First-principles data

According to LDA, ordered Ta0.5Nb0.5S2 (space group No. 187) has a density of states N(E) averaged over approximately E_F ± 0.2 eV of 0.857 states/eV per atom. According to HSE06, Ce substituting for Sr in SrO2 (space group Cmcm) (1 in 12) has a calculated E_gap (HOMO-LUMO) of 2.608 eV, a total magnetization of the cell of 2 μ_B and a highest spin magnetic moment among all atomic sites of 0.608 μ_B. According to rVV10, a freestanding sheet of NiSe2 (space group No. 164) (2-layer) has a cleavage energy of 0.71 J m⁻². At the r2SCAN level, AuGa3Zr2 (space group No. 69) shows a ρλ figure of merit along the worst transport axis of 46.5 ×10⁻¹⁶ Ω m². At the PBEsol level, GeMg2P4Si (space group No. 82) shows an electron effective mass of 0.39 m₀. According to r²SCAN+U, CrO6RbU (space group No. 14) has a highest spin moment in any atom-centred sphere of 0.80 μ_B, an average spin splitting in the highest 1 eV of occupied states of 0.010 eV, an average spin splitting within 1 eV above the conduction band minimum of 0.008 eV and a stabilization energy of the best altermagnetic state over the best competing magnetic state of 0.0 meV per magnetic atom. When AsIn (F-43m) is measured, the electron mass is 0.024 m_e (at Γ). When AsIn (phase not stated) is measured, the electron mass is 0.022 m_e (conduction band minimum at k=0). According to r²SCAN+rVV10, AsIn (space group No. 136) has a conduction-band effective mass parallel to the ab plane of 0.028 m₀ and a m_e* along c of 0.029 m₀. Experiment gives MoO3Sr (perovskite, Pm-3m) a density of 6.12 g/cm³ (from unit-cell volume). At the r²SCAN+U level, MoO3Sr (space group No. 12) shows a calculated density of 5.99 g/cc. At the r²SCAN with HSE06 band edges level, the S vacancy in Ag2B2S3Se (space group No. 5) (4c site at fractional coordinates (0.26, 0.22, 0.35), growth optimized for forming this defect) shows a defect formation energy at the valence band maximum (q = +2) of -0.09 eV, a defect formation energy at the valence band maximum (q = +1) of 1.12 eV, a defect formation energy at the valence band maximum (q = 0) of 1.58 eV, a defect formation energy at the valence band maximum (q = -1) of 3.59 eV and a defect formation energy at the valence band maximum (q = -2) of 5.89 eV. Experiment gives CTa (Fm-3m) a formation enthalpy of -146.5 kJ/mol (298 K). At the PET-OMat-S (machine-learned potential) level, WC-type CTa shows an enthalpy of formation of -0.23 eV per atom. According to r2SCAN, Au4CaGa2In (space group No. 166) has a Ca 3d PDOS at E_F (states/eV/Ca atom) of 0.32, an Au 5d PDOS at E_F (states/eV/Au atom) of 0.076, an In 5s PDOS at E_F (states/eV/In atom) of 0.11, an In 5p PDOS at E_F (states/eV/In atom) of 0.52, a Ga 4s PDOS at E_F (states/eV/Ga atom) of 0.087 and a Ga 4p PDOS at E_F (states/eV/Ga atom) of 0.46. According to PET-OMAD-S (machine-learned potential), Co2AlSi2 (space group P-3m1) has a Hill shear modulus of 103.7 GPa, a Young's modulus (Voigt–Reuss–Hill average) of 260.7 GPa, a stiffness matrix element C11 of 314.0 GPa, a stiffness matrix element C12 of 89.37 GPa, a stiffness matrix element C13 of 101.6 GPa and a stiffness matrix element C33 of 410.8 GPa. At the PBEsol level, Ca2GeO4 (space group No. 55) shows a minimum optical phonon frequency ω_min at the Γ point (imaginary modes negative) of 80.38 cm-1, an orientationally averaged electronic relative permittivity ε_r,∞ of 4.034 and a zero-frequency electronic refractive index (directional average) of 2.008. At the r²SCANh level, BH4Na (space group No. 137) shows a calculated energy gap of 7.56 eV. At the r2SCAN level, Cr4ScW (space group No. 216) shows an absorption cross section per unit volume of a small sphere in water from 400 to 700 nm of 8.1 μm²/μm³ and an absorption cross section per unit volume of a small sphere in water from 700 to 1350 nm of 2.1 μm²/μm³. At the r2SCAN level, La2O9Ti3 (space group No. 2) (remark: without LO-TO splitting) shows a highest-frequency Γ mode without LO–TO splitting of 840 cm-1.